PBE0 run on HfZrO4 (space group Pc, monoclinic), F–Y defect pair (F_O–Y_Hf), atomically ordered alloy finished: transition level above valence band (+1/0) = 0.80 eV, transition level above valence band (0/-2) = 5.75 eV
r2SCAN meta-GGA run on CaOF (space group C2/m, monoclinic), N incorporated on the O sublattice, dopant: N, 25% (remark: doubtful) finished: theoretical widest gap near the Fermi level = 1.614 eV
r2SCAN meta-GGA run on ZrTaC (space group Pmmn, orthorhombic) finished: nearest neighbours (Ta–C) = 2.17 Å, nearest neighbours (Zr–C) = 2.29 Å
r2SCAN+rVV10 run on Sb(01-12)–1L-ZrNCl interface finished: unrelaxed work of separation = 0.287 J/m², work function of the contact = 4.240 eV
r2SCAN meta-GGA run on Cu2ZrSi (space group Cmcm, orthorhombic) finished: resistivity times mean free path along worst axis = 24.0 ×10⁻¹⁶ Ω m²
r2SCAN meta-GGA run on Hf3Zr2In (space group Cmmm) finished: formation energy = -0.12 eV per atom
HSE06 hybrid DFT run on Ba2TiSnO6 (space group Fm-3m, cubic), F incorporated on the O sublattice (remark: further charges may be stable) finished: transition level above valence band (+1/0) = 3.72 eV, transition level below conduction band (+1/0) = 0.76 eV, transition level above valence band (0/-1) = 4.25 eV, transition level below conduction band (0/-1) = 0.23 eV
r2SCAN+rVV10 run on PbSnS2 (space group Pmc21, orthorhombic) finished: shear modulus = 22 GPa, Young's modulus = 54 GPa
r2SCAN meta-GGA run on LiTbSe2 (space group R-3m, rhombohedral) (remark: 4f moments left out) finished: magnetic moment = 0.00 μB per atom
r2SCAN meta-GGA run on YAlF6 (space group Fm-3m) finished: mean Bader charge (Y) = 2.45 e, mean Bader charge (Al) = 2.65 e, mean Bader charge (F) = -0.85 e
r2SCAN meta-GGA run on Cu6TaNbS8 (space group P-4m2, tetragonal) finished: distance to the next valence band = 0.00 eV
r2SCAN meta-GGA run on Ti4RhPd3 (space group P4/mmm, tetragonal) finished: permittivity at 633 nm (ε1) = -4.5, permittivity at 633 nm (ε2) = 16